Calculated properties

Compound, Space group, Theory, Result
TiRhAu, C2/c, r²SCAN, conventional cell volume (12 atoms) 186.7 Å³
Mg2TaO3, P-3m1, GGA-PBEsol, conventional cell volume (Z = 1) 58.01 Å³
cubic V6CoRh, #200, MS0, conventional cell volume 102.7 Å³; number of formula units Z 1
C7H19IN2, P21, r2SCAN+rVV10, conventional cell volume 528.4 Å³; number of atoms in the cell 58; volume per atom 9.110 Å³
cubic KSrTiBiO6, #216, GGA-PBE, conventional cell volume 542.7 Å³; number of formula units Z 4; volume per atom 13.57 Å³
Ge4Si, R3m, r2SCAN+SOC, conventional cell volume (hexagonal axes) 666.0 Å³; number of formula units Z 6
NaCl-type HgTe, -, GGA-PBEsol, conventional cell volume 217.1 Å³; number of formula units Z 4
orthorhombic Y2CoNiGe4, #38, r²SCAN, conventional cell volume (Z = 2) 280.8 Å³; volume per atom 17.55 Å³